1. BaCuSTe2Y (Cmcm, no. 63): r²SCAN+rVV10 density-of-states mass of conduction electrons 0.47 m_e, effective density of states in the conduction band at 300 K 8.2e+18 cm^-3, energy of the next conduction band above the lowest one 0.60 eV, m_h* 0.56 m_e, valence band DOS mass 0.71 m_e, valence-band effective DOS at 300 K 1.5e+19 cm^-3